First-principles data

Zr4CN3 [Pm-3m, No. 221] by PBEsol => enthalpy of formation -1.72 eV/atom
NbTi5C6 [C2/m, No. 12] by r²SCAN => shortest nearest-neighbor distance 2.156 Å
Hf6CoZn2 [P-62m] by r²SCAN => Co-site Vzz 10.1 ×10²¹ V/m², η of the EFG at Co 0.00, magnitude of e²qQ/h at the Co site 102 MHz, highest NQR transition frequency for Co 21.9 MHz, Zn-site Vzz 7.00 ×10²¹ V/m², η of the EFG at Zn 0.00
Sc3Zr3RuTe2 [P-62m, No. 189] by r²SCAN => Drude plasma frequency 2.47 eV, √⟨v_F²⟩ 2.46 ×10⁵ m/s, resistivity–mean free path product (ρλ) 21.2 ×10⁻¹⁶ Ω m², lowest Drude plasma frequency 1.48 eV, maximum Drude plasma frequency 3.74 eV, ρ × λ (best axis) 10.1 ×10⁻¹⁶ Ω m²
MgAl10O16 [R3m, No. 160], +1.6% uniaxial strain along [1-100] by PET-OMAD-S (machine-learned potential) => strain-induced change in total energy 2.201 meV atom⁻¹, uniaxial normal stress (compression negative) 4.742 GPa
KSr3Br7 [Cmcm, No. 63] by r2SCAN+rVV10 => me* 0.41 m₀
C14H18N2O [P-1] by r2SCAN+SOC => valence-band spin splitting Δv 0.00 meV, coefficient α of the SOC-induced valence-band spin splitting 0.00 eV Å, conduction-band spin splitting 0.00 meV, conduction band spin splitting parameter αc 0.00 eV Å
Ca2SiSe4 [Pnma, No. 62] by HSEsol => volume 27.7 Å³ per atom
Sr3Ag3In [C2/m, No. 12] by r²SCAN => average partial charge on strontium by Bader partitioning 1.30 e, average partial charge on silver by Bader partitioning -1.16 e, average partial charge on indium by Bader partitioning -0.43 e
Sb4SiTe7 [P-3m1, No. 164] by r2SCAN+rVV10 (remark: has imaginary modes; may be too low, without LO-TO splitting) => high-frequency edge of the phonon DOS 234 1/cm
ZrTe5 [Cmcm, No. 63] by HSE06+SOC => undoped electrical conductivity over relaxation time along the a axis at 300 K 1.4 ×10¹⁸ per Ω m s, undoped electrical conductivity over relaxation time along the a axis at 600 K 8.6 ×10¹⁸ per Ω m s, undoped electrical conductivity over relaxation time along the a axis at 900 K 22 ×10¹⁸ per Ω m s
W3MoTe6Se2 [P-6m2], at 600 K by r2SCAN+rVV10 => κL along a in a single 100 nm grain 9.2 W/m-K, single-grain lattice thermal conductivity κl (b axis, 100 nm grain) 9.2 W/m-K, intragrain lattice thermal conductivity along c for a grain size of 100 nm 0.26 W/m-K